Calculated properties

When BiMnFeCmO6 (P21, monoclinic) is calculated with r²SCAN+U, the energy above hull (E_hull) is 69 meV atom⁻¹, the ρ is 9.34 g/cm3, the M_tot is 0.00 μB per formula unit and the energy of formation including the spin-orbit interaction is -2.093 eV atom⁻¹.

When Al2AuSrGe (I4mm, tetragonal) is calculated with DFT-r2SCAN, the volume is 20.9 Å³/atom.

We ran r²SCAN+U+rVV10 on MnCaNaBr6 (P312, trigonal) and found that its average volume of sodium atoms by Bader partitioning is 9.9 Å³, its average volume of calcium atoms by Bader partitioning is 13.4 Å³, its average volume of manganese atoms by Bader partitioning is 11.0 Å³ and its average volume of bromine atoms by Bader partitioning is 38.3 Å³.

When Y substituting for Pd in Pd2In3 (P-3m1) (1 in 18) is calculated with HISS, the electronic DOS in a window of about ±0.4 eV centered on the Fermi energy is 0.238 states/eV per atom.